Computed values

orthorhombic Cs2LiAsS4 (Fddd) by r²SCAN+rVV10 shifted to the HSE06 gap => refractive index at 589 nm (along a) 2.03, refractive index at 589 nm (along b) 2.01, refractive index at 589 nm (along c) 2.00
monoclinic GdIBr (Pm) by r²SCAN+rVV10 shifted to the HSE06 gap => refractive index at 589 nm (along b) 1.61, refractive index at 589 nm (along c) 2.31, refractive index at 589 nm (along a) 3.09
CsGdCrS3 (Cmcm) by r²SCAN+rVV10 shifted to the HSE06 gap => refractive index at 589 nm (along a) 2.43, refractive index at 589 nm (along b) 2.16, refractive index at 589 nm (along c) 2.56
monoclinic KScSiSe4 (P21/m) by r²SCAN+rVV10 shifted to the HSE06 gap => refractive index at 589 nm (nearly perpendicular to the ab plane) 2.46, refractive index at 589 nm (along b) 2.60, refractive index at 589 nm (at 9° from a) 2.68
orthorhombic LiBaLuSe3 (Cmcm) by r²SCAN+rVV10 shifted to the HSE06 gap => refractive index at 589 nm (along a) 2.60, refractive index at 589 nm (along b) 2.51, refractive index at 589 nm (along c) 2.54
orthorhombic Eu2YTaO7 (Cmcm) by r²SCAN shifted to the HSE06 gap => refractive index at 589 nm (along a) 2.11, refractive index at 589 nm (along b) 2.03, refractive index at 589 nm (along c) 1.97
MnGa2Se2S2 (P1) by r²SCAN shifted to the HSE06 gap => refractive index at 589 nm (at 31° from c) 2.52, refractive index at 589 nm (at 39° from b) 2.55, refractive index at 589 nm (at 51° from b) 2.56
orthorhombic Li2(OH)At (Pnma) by r²SCAN shifted to the HSE06 gap => refractive index at 589 nm (along a) 1.80, refractive index at 589 nm (along b) 1.79, refractive index at 589 nm (along c) 1.85
rhombohedral LiMn3CrO8 (R3m) by r²SCAN+U shifted to the HSE06 gap => refractive index at 589 nm (across c) 2.52, refractive index at 589 nm (along c) 2.48
orthorhombic PbMgF4 (Cmc21) by r²SCAN shifted to the HSE06 gap+SOC => refractive index at 589 nm (along a) 1.71, refractive index at 589 nm (along b) 1.68, refractive index at 589 nm (along c) 1.72
triclinic TiCl3 (P-1) by r²SCAN+U+rVV10 shifted to the HSE06 gap => refractive index at 589 nm (at 54° from c) 1.92, refractive index at 589 nm (at 30° from b) 1.98, refractive index at 589 nm (at 25° from a) 2.11
monoclinic K2LaPrO4 (P2/m) by r²SCAN shifted to the HSE06 gap => refractive index at 589 nm (perpendicular to the ab plane) 1.81, refractive index at 589 nm (along b) 1.91, refractive index at 589 nm (along a) 1.91
monoclinic TiOCl3 (P21) by r²SCAN+rVV10 shifted to the HSE06 gap => refractive index at 589 nm (nearly perpendicular to the bc plane) 1.86, refractive index at 589 nm (along b) 2.02, refractive index at 589 nm (at 3° from c) 2.06
orthorhombic perovskite BiInO3 (Pna21) by r²SCAN shifted to the HSE06 gap+SOC => refractive index at 589 nm (along a) 2.43, refractive index at 589 nm (along b) 2.46, refractive index at 589 nm (along c) 2.36
orthorhombic Li5MnH8 (Cmmm) by r²SCAN shifted to the HSE06 gap => refractive index at 589 nm (along a) 1.80, refractive index at 589 nm (along b) 1.80, refractive index at 589 nm (along c) 1.85
monoclinic AgSc(SO4)2 (C2/m) by r²SCAN shifted to the HSE06 gap => refractive index at 589 nm (along b) 1.67, refractive index at 589 nm (at 35° from a) 1.68, refractive index at 589 nm (at 32° from c) 1.69
Zr2ON2 (P1) by r²SCAN shifted to the HSE06 gap => refractive index at 589 nm (at 50° from a) 2.67, refractive index at 589 nm (at 33° from b) 2.68, refractive index at 589 nm (at 27° from c) 2.72
trigonal RbKThBr6 (P-31c) by r²SCAN+rVV10 shifted to the HSE06 gap => refractive index at 589 nm (across c) 1.70, refractive index at 589 nm (along c) 1.69
monoclinic Na3LiTc2O6 (C2/m) by r²SCAN shifted to the HSE06 gap => refractive index at 589 nm (perpendicular to the ab plane) 1.99, refractive index at 589 nm (along b) 2.23, refractive index at 589 nm (along a) 2.24
C26H38Ge2N4 (P-1) by r²SCAN+rVV10 shifted to the HSE06 gap => refractive index at 589 nm (at 50° from c) 1.64, refractive index at 589 nm (at 43° from c) 1.87, refractive index at 589 nm (at 37° from a) 2.09
tetragonal Li4UO5 (I4/m) by r²SCAN shifted to the HSE06 gap+SOC => refractive index at 589 nm (across c) 2.02, refractive index at 589 nm (along c) 1.93
monoclinic LiSr2InB4O10 (P21/c) by r²SCAN shifted to the HSE06 gap => refractive index at 589 nm (nearly perpendicular to the bc plane) 1.65, refractive index at 589 nm (along b) 1.72, refractive index at 589 nm (at 9° from c) 1.73
hexagonal CsK3ZnBi2 (P63/mmc) by r²SCAN shifted to the HSE06 gap+SOC => refractive index at 589 nm (across c) 2.82, refractive index at 589 nm (along c) 3.55
trigonal Ba3Bi2 (P-3m1) by r²SCAN+rVV10 shifted to the HSE06 gap => refractive index at 589 nm (across c) 3.73, refractive index at 589 nm (along c) 3.26